DFT results

193Ir Mössbauer spectroscopy of Mg$_{5}$Rh$_{4}$Ir in P4/mmm was studied in DFT-r2SCAN, where its Ir isomer shift relative to Ir metal equals -0.21 mm/s.
193Ir Mössbauer spectroscopy of Ni$_{5}$IrSe$_{12}$ in C2/m was studied in r²SCAN+rVV10, where its Ir isomer shift relative to Ir metal equals -0.53 mm/s.
The 193Ir Mössbauer spectrum of NiRh6Ir2 in P-1 was studied in DFT-r2SCAN, where its Ir isomer shift relative to Ir metal equals 0.69 mm/s.
Within DFT-r2SCAN, 193Ir Mössbauer spectroscopy of Cu$_{6}$IrO$_{8}$Cl in Fm$\bar{3}$m is found to have an Ir isomer shift relative to Ir metal of -1.19 mm/s.
Within DFT-r2SCAN, 193Ir Mössbauer spectroscopy of CaIrF$_{6}$ in C2/m is found to have an Ir isomer shift relative to Ir metal of -1.76 mm/s.
Within DFT-r2SCAN, 193Ir Mössbauer spectroscopy of Ta$_{2}$VIr in Fm$\bar{3}$m is found to have an Ir isomer shift relative to Ir metal of 1.68 mm/s and an Ir quadrupole splitting of 0.00 mm/s.
Ir-193 Mossbauer data on CaRuIrB2 in #119 was studied in DFT-r2SCAN, where its Ir isomer shift relative to Ir metal equals 0.64 mm/s.
193Ir Mössbauer spectroscopy of RhIrIn$_{2}$ in P4/mmm was studied in DFT-r2SCAN, where its Ir isomer shift relative to Ir metal equals -1.54 mm/s.
193Ir Mössbauer spectroscopy of Mg$_{2}$IrAu in P4/mmm was studied in DFT-r2SCAN, where its Ir isomer shift relative to Ir metal equals -0.43 mm/s.